Hg2 Mg1 S4 Zn1 [I4̄2m] by DFT-PBEsol → unit cell volume (16 atoms) 367.3 Å³, volume per atom 22.95 Å³
YClBr2 [C2/m] by rVV10 → volume of the unit cell (16 atoms) 533.3 Å³
Ca1 Cu2 Zn3 [P6/mmm] by vdW-DF2 → cell volume (6 atoms) 107.6 Å³
Ge2 Si2 Sm3 [Immm] by DFT (r2SCAN) → volume of the unit cell 311.1 Å³, number of atoms in the cell 14, volume per atom 22.22 Å³